La4RhAgAu2 in R-3m was studied in r2SCAN, where its ε″ (interband, 3 eV) equals 11 and its ε″ (interband, 5 eV) equals 7.7.
CdGa4Sb4Se in R3m was studied in r2SCAN, where its bulk modulus B equals 53 GPa.
InAl2CrSe6 in C2/c was studied in r2SCAN shifted to the HSE06 gap, where its refractive index extrapolated to infinite wavelength equals 2.79, its clamped-ion dielectric permittivity ε(∞) equals 7.77, its 589 nm refractive index equals 3.26, its double refraction at long wavelengths equals 0.034, its birefringence at 589 nm equals 0.122 and its photon energy hν at the 1 per micron onset of direct absorption equals 1.71 eV.
RbSbSe2 in P-1 was studied in r2SCAN+rVV10, where its single-crystal elastic constant C24 equals 0.4 GPa, its single-crystal elastic constant C25 equals 0.3 GPa, its single-crystal elastic constant C26 equals -1.0 GPa, its single-crystal elastic constant C34 equals -1.9 GPa, its single-crystal elastic constant C35 equals -7.1 GPa and its single-crystal elastic constant C36 equals 0.3 GPa.
Within r2SCAN, the (10-11) surface of Zr5AgSb3 in P63/mcm (ending in Ag over Zr) is found to have an E_vac − E_F of 3.66 eV.
Within r2SCAN+rVV10, SiO2(100) (P4_12_12)/orthorhombic ScAlO3(100) is found to have a minimum distance across the interface d_min of 1.61 Å.
Within PBEsol, Ga5PAs3Sb in R3m (uniaxial strain ∥ [11-20]: +1.5%) (remark: without LO-TO splitting) is found to have a highest optical phonon frequency at Γ of 346 1/cm.
Within r2SCAN, Ca2NiPd3 in R-3m is found to have an electric field gradient V_zz at Ca of -0.16 ×10²¹ V/m², an EFG asymmetry (Ca) of 0.00, a size of the Ca NMR quadrupolar coupling C_Q of 0.158 MHz, a highest pure quadrupole resonance frequency of calcium of 0.034 MHz, an electric field gradient V_zz at Ni of -1.05 ×10²¹ V/m² and an EFG asymmetry (Ni) of 0.00.
A neutral Cu monovacancy (V_{Cu}) (site 2 of 3) in dicopper trioxide (Cu2O3) in Cmmm (30-atom simulation cell) was studied in r2SCAN, where its mean radial displacement of the defect's first coordination shell (positive outward) equals -0.031 Å and its largest displacement magnitude among host-lattice atoms equals 0.193 Å.
N-type carriers in Sr2CaO3 in P-3m1 was studied in r2SCAN + SOC, where its absolute Seebeck coefficient S(T = 900 K) at doping level N = 1e+18 cm⁻³ equals -663 uV/K, its absolute Seebeck coefficient S(T = 900 K) at doping level N = 1e+19 cm⁻³ equals -465 uV/K, its absolute Seebeck coefficient S(T = 900 K) at doping level N = 1e+20 cm⁻³ equals -271 uV/K and its absolute Seebeck coefficient S(T = 900 K) at doping level N = 1e+21 cm⁻³ equals -104 uV/K.
K2NiPbN6O12 in Fm-3 was studied in PBEsol, where its max. atomic spin moment m_s equals 1.354 Bohr magnetons.
Within r2SCAN+rVV10, La6PtBr10 in P-1 is found to have a heat of formation of -1.98 eV per atom.
Zn3Se2Te in I-4m2 (uniaxial strain ∥ [100]: +3%) was studied in PBE0-1/3, where its computed minimum direct band gap equals 3.096 eV and its median energy of optical transitions equals 7.152 eV.
Within r2SCAN, NaLi7Mg48Sc8O64 in I4/mmm is found to have a net magnetic moment μ of 0.00 μ_B/atom.
Within HSE06, Hf4GeC2P in P-6m2 (remark: doubtful: it includes the strain energy of another functional's geometry) is found to have a heat of formation of -1.07 eV per atom.
TiCu3 in Pm-3m (on the lattice of TiPd3) was studied in PBEsol+SOC, where its net magnetic moment μ equals 0.33 μ_B/atom.
MgCu2HfTe4 in I-42m ((001)-plane biaxial strain: -3%) was studied in r2SCAN+D3(BJ), where its lowest ω_opt(Γ) (< 0 if imaginary) equals 40.39 1/cm.
Sc6AgC3 in P2_1/m was studied in r2SCAN, where its Sc 3d projected DOS at the Fermi level (states/eV per Sc atom) equals 0.80, its Ag 4d projected DOS at the Fermi level (states/eV per Ag atom) equals 0.049 and its C 2p projected DOS at the Fermi level (states/eV per C atom) equals 0.081.
monoclinic potassium hexafluoroyttrate was studied in r2SCAN, where its bulk modulus B equals 34 GPa.
Within PBEsol+DMFT at 600 K with a fixed double counting, CaLuMn4Si4 in P4/mmm is found to have a percentage of magnetic-ion-derived states at the poorer edge of the DMFT gap E_g, reported as 0 if E_g is zero or set by a wide band of 0.00 %.
Within HSE06, Sr2W3O10 in C2/m is found to have a computed lowest direct bandgap of 0.87 eV.
Na2ICl in R-3m was studied in r2SCAN+rVV10, where its size of the I NMR quadrupolar coupling C_Q equals 156 MHz, its highest pure quadrupole resonance frequency of iodine equals 46.9 MHz, its electric field gradient V_zz at Cl equals -2.48 ×10²¹ V/m², its EFG asymmetry (Cl) equals 0.00, its size of the Cl NMR quadrupolar coupling C_Q equals 4.90 MHz and its highest pure quadrupole resonance frequency of chlorine equals 2.45 MHz.
Ni2Al2Si in Pmmn was studied in r2SCAN, where its Ni 3d orbital occupancy per atom equals 8.9, its centre of gravity of the occupied Ni 3d states with respect to the Fermi energy equals -2.71 eV, its Al 3p orbital occupancy per atom equals 2.2, its centre of gravity of the occupied Al 3p states with respect to the Fermi energy equals -4.23 eV, its Si 3p orbital occupancy per atom equals 3.0 and its centre of gravity of the occupied Si 3p states with respect to the Fermi energy equals -4.72 eV.
Within PBEsol, Pb2SbBr in R-3m is found to have a heat of formation of -0.39 eV per atom.
La2InSi2 in Pbam was studied in r2SCAN+rVV10, where its shear modulus μ equals 41 GPa and its elastic modulus (E) equals 102 GPa.
tetradymite-type Bi2Te2Se in R-3m (uniaxial strain ∥ [11-20]: +3%) was studied in r2SCAN+D3(BJ), where its strain energy equals 5.075 meV per atom and its uniaxial tensile stress (negative in compression) equals 1.632 GPa.
Within r2SCAN+rVV10, CsNaTcI6 in P312 is found to have a m_e* in the ab plane of 4.5 m0.
palladium silicide (Pd2Si) in I4/mmm was studied in r2SCAN, where its resistivity temperature coefficient α at room temperature equals 0.37 % per K, its volume resistivity at 77 K equals 1.0 μΩ-cm, its 8 nm wire resistivity at room temperature along the best of three axes equals 13 μΩ-cm, its current-weighted average electron MFP ⟨ℓ⟩ at room temperature equals 20 nm, its Drude scattering time τ at room temperature equals 15 fs and its κ_e (Wiedemann–Franz, 300 K) equals 120 W/(m·K).
Within PET-OMat-S (machine-learned potential), BaCrNiAs2 in I-4m2 (remark: without LO-TO splitting) is found to have a highest optical phonon frequency at Γ of 277 1/cm.
Na2CdGe2S6 in Cc was studied in r2SCAN, where its average Bader charge of Na equals 0.88 e, its average Bader charge of Cd equals 0.93 e, its average Bader charge of Ge equals 1.44 e and its average Bader charge of S equals -0.93 e.
Within r2SCAN+rVV10, without spin-orbit coupling, averaged at 300 K, over all directions, WSBr in F-43m is found to have a mean hole effective mass m_h* of 7.83 m0.
SrIrGe2 in Cmcm was studied in r2SCAN, where its ε″ (interband, 3 eV) equals 7.1 and its ε″ (interband, 5 eV) equals 5.9.